Calculated properties

Task: estimate the r2SCAN+rVV10 shifted to the HSE06 gap result for monoclinic C<sub>10</sub>H<sub>12</sub>Cu<sub>2</sub>N<sub>10</sub>O<sub>2</sub> in P2<sub>1</sub>/c.
Answer: refractive index at 589 nm (nearly perpendicular to the bc plane) 1.63, refractive index at 589 nm (along b) 1.70 and refractive index at 589 nm (at 6° from c) 1.98

Q: What does r2SCAN0 give for beta-Ca<sub>2</sub>SiO<sub>4</sub> in P2<sub>1</sub>/c?
A: The formation energy is -3.35 eV/atom.
In experiments on it, the formation enthalpy is -2307.5 kJ/mol (β).

Task: estimate the r2SCAN result for tetragonal ErRh2Si2 in I4/mmm.
Answer: field gradient Vzz (Rh) -1.26 ×10²¹ V/m², field gradient's asymmetry (Rh) 0.00, field gradient Vzz (Si) 0.49 ×10²¹ V/m² and field gradient's asymmetry (Si) 0.00

Q: What does HISS give for monoclinic Mg<sub>2</sub>ZnCd<sub>3</sub>Se<sub>4</sub>Te<sub>2</sub> in Cm?
A: The hole mass (harmonic mean over directions) is 0.418 m_e and the energy of mixing from MgZn2Se2Te and MgCd2Se2Te in the P3m1 structure is 7.196 meV/atom.

Task: estimate the r2SCAN result for MgSO4 in Pnma.
Answer: elastic constant (C44) 28.0 GPa, elastic constant (C55) 35.7 GPa and elastic constant (C66) 43.7 GPa

Task: estimate the r2SCAN+rVV10 result for orthorhombic silver(III) oxide (010)/rock-salt lithium iodide (110).
Answer: work of separation 1.25 J/m², shortest distance across 1.88 Å and interface dipole 0.76 eV

Task: estimate the r2SCAN+D3(BJ) result for a (100) slab of tetragonal BeHg<sub>3</sub>S<sub>4</sub> in I-42m (5.6 Å thin film).
Answer: surface electron affinity 5.00 eV

Q: What does WC give for a neutral Ga-site vacancy (next to 4 Fe and 6 Ga) in monoclinic ZrFe<sub>5</sub>Ga<sub>7</sub> in C2 (26 atoms per supercell)?
A: The density of states within about 0.4 eV of the Fermi level is 0.657 states/eV per atom, the spin polarisation near the Fermi level is -18.68 %, the net spin moment of the cell is 19.48 μB and the largest spin moment on one atom is 2.320 μB.

Task: estimate the r2SCAN+rVV10 result for a Mo<sub>0.5</sub>W<sub>0.5</sub>Te<sub>2</sub>/MoSeTe heterobilayer.
Answer: binding energy 17.2 meV/Å², spacing 3.92 Å and interface dipole 0.0300 eV

Q: What does r2SCAN+U shifted to the HSE06 gap give for tetragonal SrCaMnTiO<sub>6</sub> in P4mm?
A: The calculated onset above band gap is 0.54 eV, the onset of direct absorption at 10 per μm is 2.86 eV, the direct absorption at 589 nm is 0.022 per μm and the efficiency of an ideal solar cell 0.5 μm thick by direct absorption is 11.1 %.

Q: What does r2SCAN give for orthorhombic SrCuO<sub>2</sub>I in Cmcm?
A: The volume is 21.2 Å³/atom.

Task: estimate the HSE06 + SOC result for the junction between Zn<sub>0.75</sub>Mg<sub>0.25</sub>S<sub>0.5</sub>Se<sub>0.5</sub> and zinc selenide, (001) orientation, at the in-plane lattice constant of GaAs.
Answer: electron barrier from the first layer into the second -0.121 eV, hole barrier from the first layer into the second -0.457 eV, calculated first layer's gap 2.896 eV and calculated second layer's gap 2.318 eV

Task: estimate the r2SCAN+rVV10 result for tetragonal ordered CuI<sub>0.5</sub>Br<sub>0.5</sub> in I-42d.
Answer: hole mass (in the ab plane) 1.1 m_e and hole mass (along c) 1.1 m_e

Q: What does PBEsol give for Cd4SSeTe2 in Pmm2?
A: The lattice constant a is 4.409 Å, the lattice constant b is 8.830 Å, the lattice constant c is 6.200 Å, the density is 5.613 g/cm³ and the mean distance to the nearest neighbour is 2.640 Å.

Task: estimate the r2SCAN result for Ba2Sn in Pnma (at 600 K).
Answer: frequency below which heat is carried (50%) 25 cm-1 and frequency below which heat is carried (90%) 78 cm-1

Task: estimate the r2SCAN+rVV10 result for Th3P4-type Nd<sub>3</sub>Se<sub>4</sub>.
Answer: colour CIELAB (L*) 53, colour CIELAB (a*) 5, colour CIELAB (b*) -15 and colour CIELAB (C*) 16